Simulation summary

Within SevenNet-0 (machine-learned potential), InNbO4 (Cc, No. 9) is found to have an energy of formation of -2.16 eV per atom.